interface between a-Mg0.7P0.3O1.45 and gallium nitride / r²SCAN with hybrid band edges (remark: a learned potential made the glass) / hole barrier: 1.332 eV
Mo2Mn4Zn3C3 in C2/c / r2SCAN / nearest neighbours (Mn–C): 2.00 Å / nearest neighbours (Mo–C): 2.05 Å / nearest neighbours (Mn–Zn): 2.63 Å
AgPt2Cu in Pmmm / EAM (force field) / shear modulus (Hill average): 60.19 GPa / Young's modulus (Hill average): 164.8 GPa / Poisson's ratio (Hill average): 0.369 / longitudinal speed of sound in a polycrystal: 4.202 km/s / transverse speed of sound in a polycrystal: 1.913 km/s / elastic Debye temperature: 265.3 K
Sr2NiCu3Si2 in P3m1 / r2SCAN / colour CIELAB (L*): 77 / colour CIELAB (a*): -1 / colour CIELAB (b*): 9 / colour CIELAB (C*): 9
ScInAl2N4 in I-4 / r2SCAN / elastic constant C33: 210.7 GPa / elastic constant C44: 120.9 GPa / Poisson's ratio (Hill average): 0.306 / longitudinal speed of sound in a polycrystal: 7.878 km/s / transverse speed of sound in a polycrystal: 4.164 km/s / elastic Debye temperature: 597.0 K
LaY7O12 in I212121, (101) surface, ending in O over YO, Y2O2, YO, O and Y, from the bulk band edges / r2SCAN / surface electron affinity: 0.81 eV
RbCoAsF6 in P1 / r²SCAN+U / electrons per atom (filled shells, Rb 4p): 6.0 / band centre from the valence band top (filled shells, Rb 4p): -8.75 eV / electrons per atom (filled shells, Co 3d): 7.1 / band centre from the valence band top (filled shells, Co 3d): -2.39 eV / electrons per atom (filled shells, As 4s): 1.6 / band centre from the valence band top (filled shells, As 4s): -7.66 eV
C2/m Pt3Si(11-1) on I4/mmm In(101) / r²SCAN+rVV10 / work of separation: 2.65 J/m² / shortest distance across: 2.66 Å / contact potential: 1.26 eV
CdGaSbS in R3m, substitutional Ni on the Ga site (Ni_Ga) / r²SCAN+rVV10 with HSE06 band edges / transition level above valence band (0/-1): 0.20 eV / transition level below conduction band (0/-1): 0.71 eV
film of MgY on InGaAs2(110) / r2SCAN / interface energy: -1.91 J/m²
P3121 Te(10-10) on Fm-3m KCl(100) / r²SCAN+rVV10 / work of separation: 0.206 J/m² / shortest distance across: 3.39 Å / interface dipole: 0.466 eV
FeAl3 in P4_2/mnm, substitutional Ga on the Al site (Ga_Al), site 4c at 0 0.5 0, in the growth that favours it most / r²SCAN with HSE06 band edges (remark: Its formation energy is below zero at every Fermi level, so either the crystal takes up this defect in bulk, or a competing phase that would limit it isn't listed) / formation energy with Fermi level in mid gap: -0.11 eV